Simulation summary

Hf$_2$NbMn$_3$ (No. 38)
functional: r²SCAN
remark: the magnetic order is undecided
total magnetic moment: 0.00 μB per formula unit

Gd4Pd3PtBi4 (P-43m)
functional: HSE06
remark: another spin order may be lower
total spin moment per formula unit: 28.02 μB

calcite-type aluminium orthoborate
functional: r2SCAN+rVV10
net moment: 0.00 μB/formula unit

Na$_2$AgSiO$_4$ (No. 129)
functional: HSE06
magnetic moment: 0.00 μB per formula unit

Ba$_2$HgF$_6$ (No. 14)
functional: r²SCAN
net moment: 0.00 μB/formula unit

Li5RhO4 (C2/m)
functional: PBEsol
remark: other calculations of this phase find no net moment
net magnetic moment: 2.0 μB per formula unit

YHf$_2$V (No. 25)
functional: LDA (VWN)
remark: another spin order may be lower
magnetic moment: 1.12 μB per formula unit

Rh2ZnTe (I4/mmm)
functional: r²SCAN
net magnetic moment: 0.73 μB per formula unit

Cs$_2$SrMnI$_4$Br$_2$ (No. 139)
functional: HSE06
remark: another spin order may be lower
net magnetic moment: 5.0 μB/formula unit

MgMnFe$_2$N (No. 123)
functional: OFR2
remark: another spin order may be lower
total spin moment: 4.30 μB per formula unit

SrRh$_4$P$_3$ (No. 123)
functional: r²SCAN
M$_{tot}$ per f.u.: 0.00 Bohr magnetons

FeAsO$_2$Cl (No. 11)
functional: r2SCAN+U
magnetic moment: 0.00 μB per formula unit

Ac$_2$CuO$_4$ (No. 139)
functional: r2SCAN+U
total spin moment: 0.00 μB/formula unit

gamma-trititanium pentaoxide
functional: r2SCAN+U
remark: the magnetic order is undecided
net moment: 2.0 μB/formula unit

Sr$_3$Ga$_2$Sn$_2$ (No. 71)
functional: r²SCAN
M$_{tot}$ per f.u.: 0.00 Bohr magnetons

pyrite-type rhodium ditelluride
functional: r²SCAN
total spin moment per formula unit: 0.00 μB

Zn$_2$SiS$_2$ (No. 44)
functional: r²SCAN
total spin moment per formula unit: 0.00 μB

triclinic samarium orthoborate
functional: PBE
remark: 4f moments left out
magnetic moment per formula unit: 0.00 μB

Tb2Pd2Pb (P4/mbm)
functional: r²SCAN
remark: 4f moments left out
net moment: 0.00 μB/formula unit

CuPS (Pnma)
functional: r²SCAN
total spin moment: 0.00 μB/formula unit

Cu10Mn2Fe3Sn5S20 (I222)
functional: r²SCAN
magnetic moment: 0.00 μB/formula unit

ilmenite-type lithium metatantalate
functional: r2SCAN+rVV10
magnetic moment per formula unit: 0.00 μB

SmTh$_2$N$_2$F$_5$ (No. 156)
functional: r²SCAN
remark: 4f moments left out
total magnetic moment: 0.00 μB per formula unit

BaPd$_2$Zn$_2$ (No. 139)
functional: r²SCAN
total spin moment: 0.00 μB/formula unit

Ni$_6$GeS$_2$ (No. 107)
functional: r²SCAN
remark: the magnetic order is undecided
total magnetic moment per formula unit: 0.00 μB

AsPSe$_3$ (No. 14)
functional: r2SCAN+rVV10
total spin moment: 0.00 μB/formula unit

Cs$_2$GeI$_2$Cl$_2$ (No. 42)
functional: r2SCAN+rVV10
magnetic moment: 0.00 μB/formula unit

Zr8In4CN3 (P-3m1)
functional: r²SCAN
total spin moment: 0.00 μB per formula unit

RbNaFe$_2$O$_4$ (No. 7)
functional: PBE
magnetic moment: 0.00 μB/formula unit

Co$_3$NiGe$_2$ (No. 6)
functional: SCAN
remark: another spin order may be lower
total magnetic moment per formula unit: 2.46 μB

CsYCuBr$_6$ (No. 1)
functional: r2SCAN+U+rVV10
magnetic moment: 1.00 μB per formula unit

RbPSe3 (P3121)
functional: r2SCAN+rVV10
magnetic moment per formula unit: 0.00 μB